{"compound": "TaAgCa2O6", "space_group": "No. 11", "method": "r2SCAN meta-GGA", "volume of the conventional unit cell [Å³]": 257.6, "number of atoms in the cell": 20}
{"compound": "Sn4PbSe5", "space_group": "No. 139", "method": "DFT (PBEsol)", "volume of the conventional unit cell [Å³]": 535.2, "number of atoms in the cell": 20}
{"compound": "MoScMgO4", "space_group": "No. 74", "method": "HSE06 hybrid DFT", "volume of the conventional unit cell [Å³]": 315.6, "number of atoms in the cell": 28}
{"compound": "GaAgIrTi", "space_group": "No. 216", "method": "WC", "volume of the conventional unit cell [Å³]": 241.8, "number of formula units Z": 4, "volume per atom [Å³]": 15.11}
{"compound": "AgMgBa", "space_group": "No. 139", "method": "DFT (PBEsol)", "volume of the conventional unit cell [Å³]": 361.9, "number of formula units Z": 4}
{"compound": "In4Rh3", "space_group": "No. 65", "method": "DFT (PBEsol)", "volume of the conventional unit cell (Z = 2) [Å³]": 253.0}
{"compound": "AgInTe2O8", "space_group": "C2/m", "method": "SevenNet-0 (machine-learned potential)", "volume of the conventional unit cell [Å³]": 410.7, "number of formula units Z": 2}
{"compound": "GeHf2N4", "space_group": "No. 11", "method": "PET-OMAD-S+D3(BJ) (machine-learned potential)", "volume of the conventional unit cell (Z = 2) [Å³]": 198.8}
{"compound": "SrAg2C2O6", "space_group": "No. 147", "method": "r2SCAN+rVV10", "volume of the conventional unit cell (Z = 1) [Å³]": 152.5}
{"compound": "Hg2Cd2Mg2TeS5", "space_group": "No. 5", "method": "r2SCAN meta-GGA", "volume of the conventional unit cell (Z = 2) [Å³]": 628.4, "volume per atom [Å³]": 26.18}
{"compound": "Ni2BaP2", "space_group": "No. 139", "method": "r2SCAN+rVV10", "volume of the conventional unit cell (Z = 2) [Å³]": 181.0}
{"compound": "K2CsF3", "space_group": "No. 164", "method": "DFT-LDA", "volume of the conventional unit cell (6 atoms) [Å³]": 118.0}
{"compound": "LiAuSe", "space_group": "P63/mmc", "method": "PET-MAD-S 1.6 (machine-learned potential)", "volume of the conventional unit cell [Å³]": 121.7, "number of formula units Z": 2}
{"compound": "Ga4P3Sb", "space_group": "No. 121", "method": "GFN1-xTB (tight binding)", "volume of the conventional unit cell (16 atoms) [Å³]": 381.4, "volume per atom [Å³]": 23.84}
{"compound": "Al2Cu", "space_group": "P4/mmm", "method": "EAM (force field)", "volume of the conventional unit cell [Å³]": 45.61, "number of formula units Z": 1}
{"compound": "Pt6BaSi4", "space_group": "No. 1", "method": "r2SCAN meta-GGA", "volume of the conventional unit cell (11 atoms) [Å³]": 204.6}